Simulation summary

NdPt₂ in Fd3̄m, cubic
functional: DFT-r2SCAN
conventional cell volume: 467.4 Å³
number of atoms in the cell: 24

CsGd₂CuSeS₃ in Cmcm, orthorhombic
functional: r2SCAN+rVV10
unit cell volume (Z = 4): 805.1 Å³